{"compound": "S3Sc6SeSi2", "space_group": "C2/m", "method": "DFT-r2SCAN", "stiffness coefficient c11 [GPa]": 196, "stiffness coefficient c12 [GPa]": 38.0, "stiffness coefficient c13 [GPa]": 36.3, "stiffness coefficient c22 [GPa]": 160, "stiffness coefficient c23 [GPa]": 69.3, "stiffness coefficient c33 [GPa]": 165}
{"compound": "B6EuO12Ra2", "space_group": "R-3", "method": "DFT-r2SCAN", "Js [T]": 0.28, "spin polarisation P(EF) [%]": 84}